DFT results

ordered Ba0.25Sr0.75O [Cmmm, #65], neutral O monovacancy (V_O), Wyckoff position 4h (0.26, 0, 0.5), in the O-rich limit by r2SCAN → unrelaxed formation energy 6.97 eV
AuMnSc2C [P4/mmm, #123] by r2SCAN → nearest neighbours (Mn–C) 1.95 Å, nearest neighbours (Sc–C) 2.26 Å, nearest neighbours (Sc–Au) 2.99 Å
GaCd2CuTe4 [I-42m, #121] by HSE06 → computed least direct gap 1.29 eV, computed band gap with spin-orbit coupling 1.02 eV
zuktamrurite (FeP2) by BSE on r²SCAN → linear dichroism of the P K edge 0.38 Mb, depth of the P K edge's first peak under the conduction band by the Bethe-Salpeter equation -1.7 eV